PET-OMat-S+D3(BJ) (machine-learned potential) predicts that wurtzite BeO (P63mc) has a cell volume V (4 atoms) of 27.58 Å³.
GGA-PBEsol gives CuAg3P4Se4 (Pm) a cell volume of 255.0 Å³ and a number of atoms in the cell of 12.
PET-MAD-S 1.6 (machine-learned potential) predicts that sodium calcium tantalum nitride (NaCa₃Ta₄N₈) (R3̄m, #166) has a unit cell volume (hexagonal axes) of 575.4 Å³ and a number of formula units Z of 3.
r2SCAN+rVV10 gives Cu₂CdSnSeS₃ (Cm, #8) a volume of the unit cell of 346.7 Å³ and a number of atoms in the cell of 16.
GGA-PBEsol gives Nb4RuSb4 (I4/m) a unit cell volume of 370.3 Å³, a number of atoms in the cell of 18 and a volume per atom of 20.57 Å³.
r2SCAN meta-GGA gives the Fe-Pt-Zn compound Fe₄Pt₅Zn (C2/m, #12) a conventional cell volume (Z = 2) of 280.0 Å³.
MS2 gives antiperovskite Sc₃AlC a cell volume (5 atoms) of 91.88 Å³.
GGA-PBEsol predicts that Ti4AuAsN2 (P-6m2) has a volume of the unit cell (8 atoms) of 102.2 Å³ and a volume per atom of 12.78 Å³.
r2SCAN meta-GGA predicts that Zr2V2S7Se (Cm) has a unit-cell volume (24 atoms) of 512.9 Å³.
PET-OMat-S (machine-learned potential) predicts that the Ti-Ta-W compound Ti₂TaW₃ (P3m1, #156) has a unit cell volume of 99.25 Å³ and a number of formula units Z of 1.
rMS-RPBEl predicts that LaNi2Al3 (P6/mmm) has a unit cell volume (6 atoms) of 101.8 Å³.
MACE-MPA-0 (machine-learned potential) predicts that the Mn-Ag-Cu compound MnAg₈Cu₂ (C2/m, #12) has a volume of the conventional unit cell of 368.9 Å³ and a number of atoms in the cell of 22.
PET-OMat-S (machine-learned potential) gives the Ta-V-W compound Ta₃VW₂ (P4/mmm, #123) a conventional cell volume (6 atoms) of 100.3 Å³.
r2SCAN+rVV10 predicts that rubidium potassium iodide (Rb₂K₂I) (P3̄m1, #164) has a cell volume V (10 atoms) of 691.3 Å³.
r2SCAN meta-GGA gives CsRb5BaSi8O20 (Pm) a unit cell volume (35 atoms) of 610.0 Å³.
GGA-PBEsol gives scandium aluminum nitride (ScAlN₂) (R3̄m, #166) a unit cell volume (hexagonal axes) of 116.9 Å³ and a number of formula units Z of 3.
GGA-PBEsol predicts that Sr₂InPS₆ (Pmm2, #25) has a unit cell volume (10 atoms) of 235.1 Å³.
LAK predicts that WSiGe (P3₂12, #153) has a volume of the unit cell of 129.2 Å³ and a number of formula units Z of 3.
r2SCAN meta-GGA gives molybdenum palladium boride (MoPdB₂) (Pnma, #62) a volume of the unit cell (16 atoms) of 170.8 Å³.
GGA-PBE predicts that potassium cobalt oxide (KCoO₄) (I4₁/a, #88) has a cell volume (24 atoms) of 404.7 Å³.
r2SCAN meta-GGA gives MgVPt2 (P4/mmm) a unit cell volume (4 atoms) of 59.92 Å³.
r2SCAN meta-GGA gives Na₂B₂S₇ (C2/c, #15) a unit cell volume of 882.6 Å³ and a number of atoms in the cell of 44.
MACE-MPA-0 (machine-learned potential) gives cesium gold copper oxide (Cs₆AuCuO₂) (P6̄m2, #187) a unit cell volume of 394.4 Å³ and a number of atoms in the cell of 10.
r2SCAN meta-GGA gives CaSnSi₄O₁₀ (P4/ncc, #130) a unit cell volume (64 atoms) of 873.6 Å³.